Simulation summary

PET-MAD run on Zr2TiSi6 (Cmcm), temperature: 1600 finished: linear thermal expansivity α averaged over 300–1600 K in MD with a foundation potential = 12.8 ppm/K, axial CTE anisotropy α_max − α_min (300–1600 K, universal MLIP MD) = 8.4 ppm/K
PET-MAD run on Al3BC3 (P63/mmc), temperature: 1600 finished: linear thermal expansivity α averaged over 300–1600 K in MD with a foundation potential = 8.0 ppm/K
PET-OMat, by classical dynamics run on LaCeAl₂O₆ (R32, No. 155), temperature: 1600 finished: linear thermal expansivity α averaged over 300–1600 K in MD with a foundation potential = 14.7 ppm/K